[rev-vdW-DF2] HfTaSe (space group P4/nmm), nanosheet, number of layers: 2: work function Φ = 4.19 eV
[PBEsol] V3Fe(210) slab (space group Pm-3n), treated as non-magnetic: work function Φ = 4.35 eV